Compound  Space group  Theory  Isochoric heat capacity CV at T = 50 K [J/(mol K)]  Isochoric heat capacity CV at T = 100 K [J/(mol K)]  Isochoric heat capacity CV at T = 200 K [J/(mol K)]  Isochoric heat capacity CV at T = 298 K [J/(mol K)]  Isochoric heat capacity CV at T = 600 K [J/(mol K)]  Isochoric heat capacity CV at T = 1000 K [J/(mol K)]
stillwellite-type BGeO5Pr  P3_1, #144  DFT (r2SCAN)  20.8  54.4  100.8  132.0  174.4  189.6
CaCsO9P3  Pnma, #62  DFT (r2SCAN)  62  112  183  230  300  328
pyrochlore Ca2O7Ta2  -  DFT (r2SCAN)  36  96  175  214  255  267
kesterite-type Cu2GeTe4Zn  -  r2SCAN+rVV10  81.6  145.6  183.2  192.0  197.6  199.2
magnesium indium gallium selenide MgInGaSe4  I-4, #82  r2SCAN+rVV10  60.2  112.7  152.6  163.8  172.2  173.6
Sr3ScCrO6  R-3c  r2SCAN+U  31  95  183  223  260  268
thermessaite (AlF3K2O4S)  -  DFT (r2SCAN)  46  100  164  200  246  263
BaPt2P3  P21/c  DFT (r2SCAN)  46.2  79.8  117.0  132.6  144.6  147.6
Nb-Ir compound NbIr3  Pm-3m, #221  DFT (r2SCAN)  26.4  66.8  89.6  95.2  98.4  99.2
yttrium zirconium oxide YZrO3  C2, #5  DFT (r2SCAN)  12.5  39.5  80.5  100.0  117.5  122.0
SrPtO3  Cmcm  DFT (r2SCAN)  15.0  40.0  76.5  96.5  116.5  121.5
Cr3Cu2GeS8  R-3m, #166  DFT (r2SCAN)  52  155  272  309  339  346
Mg2PtSi  P63/mmc  DFT (r2SCAN)  21.2  50.8  80.0  90.0  97.2  98.8
C3La2N6  C2/m, #12  DFT (r2SCAN)  36  94  154  185  228  251
hafnium vanadium silicide HfVSi  P4/nmm, #129  DFT (r2SCAN)  12.3  33.3  57.0  65.7  72.3  73.8
Ca2GeMnO6  P2_1/c, #14  r2SCAN+U  15  65  148  190  231  243
ZrTaVO6  P42nm  r2SCAN+U  21.6  65.7  135.0  171.0  207.9  217.8
barium platinum silicide BaPtSi  P2_13, #198  DFT (r2SCAN)  30.6  50.1  65.1  69.9  73.5  74.4